Simulation summary

## Nb4Mn5Al (space group P4/mmm)
r2SCAN results
d(log moment)/d(log volume): 1.01
bulk modulus B: 170 GPa

## La2Rh4Sb3As (space group P-4m2)
r2SCAN results
d(log moment)/d(log volume): 2.02

## La2MgBi (space group P4/mmm)
r2SCAN+rVV10 results
d(log moment)/d(log volume): 0.40
bulk modulus B: 45.4 GPa

## YbAg2 (space group I4/mmm)
r2SCAN results
d(log moment)/d(log volume): -1.96
bulk modulus B: 65.6 GPa

## FeNi3 (space group Cmmm)
r2SCAN results
d(log moment)/d(log volume): 0.54
bulk modulus B: 206 GPa

## TiCr2Co9 (space group R3m)
r2SCAN results
d(log moment)/d(log volume): 1.84
bulk modulus B: 169 GPa

## ScZrCo2 (space group Fm-3m)
r2SCAN results
d(log moment)/d(log volume): 1.66
bulk modulus B: 122 GPa

## AgV6O15 (space group Cm)
r2SCAN+U results
d(log moment)/d(log volume): 0.03
bulk modulus B: 79.0 GPa

## Nb3Co2Si (space group Fd-3m)
r2SCAN results
d(log moment)/d(log volume): 1.89
bulk modulus B: 202 GPa

## quadruple perovskite CeCu3Fe4O12 (space group Im-3)
r2SCAN+U results
d(log moment)/d(log volume): 0.17
bulk modulus B: 211 GPa

## FeSbO4 (space group Cmmm)
r2SCAN+U results
d(log moment)/d(log volume): 0.00
bulk modulus B: 196 GPa

## BaCuMnS3 (space group Cmcm)
r2SCAN results
d(log moment)/d(log volume): 0.50
bulk modulus B: 60.0 GPa

## Ruddlesden–Popper Na2Gd2Ti3O10
r2SCAN results
d(log moment)/d(log volume): 0.01
bulk modulus B: 135 GPa

## YFeSn2 (space group P-1)
r2SCAN results
d(log moment)/d(log volume): 0.34
bulk modulus B: 58.6 GPa

## Ti6ZnSn (space group Pm-3)
r2SCAN results
d(log moment)/d(log volume): 5.12
bulk modulus B: 111 GPa

## Ta6FeGa (space group Pm-3)
r2SCAN results
d(log moment)/d(log volume): 2.35
bulk modulus B: 191 GPa

## AgNiCo4S8 (space group F-43m)
r2SCAN results
d(log moment)/d(log volume): 4.53
bulk modulus B: 106 GPa

## La3RhSn3 (space group C2/m)
r2SCAN results
d(log moment)/d(log volume): 0.24
bulk modulus B: 67.4 GPa

## TiCo4Ga3 (space group I4/mmm)
r2SCAN results
d(log moment)/d(log volume): 2.16
bulk modulus B: 177 GPa

## GaCrRhO6 (space group P4_2nm)
r2SCAN results
d(log moment)/d(log volume): 1.42
bulk modulus B: 230 GPa

## GdRh4B4 (space group P4_2/nmc)
r2SCAN results
d(log moment)/d(log volume): 0.02
bulk modulus B: 241 GPa

## Ni3SiS4 (space group C2)
r2SCAN results
d(log moment)/d(log volume): 1.16
bulk modulus B: 85.6 GPa

## LaY4Sc (space group C2/m)
r2SCAN results
d(log moment)/d(log volume): 1.89
bulk modulus B: 35.9 GPa

## MnAgZn3 (space group Cmcm)
r2SCAN results
d(log moment)/d(log volume): 0.45
bulk modulus B: 98.3 GPa

## FeRhPdCu (space group F-43m)
r2SCAN results
d(log moment)/d(log volume): 0.25
bulk modulus B: 197 GPa